Crystal  Symmetry  Method  Remark  Result
CoCu8  #139  PET-OMat-S (machine-learned potential)  -  unit cell volume 210.4 Å³; number of atoms in the cell 18
GeSn2N4  #11  PET-OMat-S (machine-learned potential)  -  unit cell volume 218.8 Å³; number of formula units Z 2
Co6Ge2Si  #189  r2SCAN meta-GGA  -  unit cell volume (9 atoms) 101.9 Å³
CoFeO3  #161  HSE06 hybrid DFT  -  unit cell volume (hexagonal axes, Z = 6) 275.1 Å³
Hf4O  #221  MACE-MPA-0 (machine-learned potential)  -  cell volume (Z = 1) 89.82 Å³; volume per atom 17.96 Å³
LaYCu2Ge2  #164  vdW-DF2  -  cell volume (Z = 1) 134.3 Å³
V3Ru3Rh2  Pmmm  r2SCAN meta-GGA  -  unit cell volume (Z = 1) 108.1 Å³
Zr4SiSn  #97  r2SCAN meta-GGA  -  cell volume V (12 atoms) 254.3 Å³
Cs4Sn2BrCl3I4  #12  DFT-LDA  -  unit cell volume 1108 Å³; number of formula units Z 2
titanium monoxide  #194  DFT (PBEsol)  -  conventional cell volume (Z = 2) 37.40 Å³
TaMoRh8  #65  PET-OMat-S (machine-learned potential)  -  volume of the conventional unit cell (Z = 2) 292.2 Å³
LiAg2SbSe4  #111  WC  -  cell volume (Z = 1) 265.8 Å³
Sc2SnSe  #166  r2SCAN meta-GGA  doubtful: it relaxed to a cell whose proportions differ from the given one's by over 8%  cell volume (hexagonal axes, 12 atoms) 276.9 Å³
Ni4CuRhAl8  Cmmm  r2SCAN meta-GGA  -  unit cell volume 379.2 Å³; number of formula units Z 2; volume per atom 13.54 Å³
K4MnRu4(CO3)8·8H2O  #2  r2SCAN+U+rVV10  -  conventional cell volume 703.3 Å³; number of atoms in the cell 65
NiAs-type MoN  P63/mmc  r2SCAN meta-GGA  -  unit cell volume 39.84 Å³; number of atoms in the cell 4; volume per atom 9.960 Å³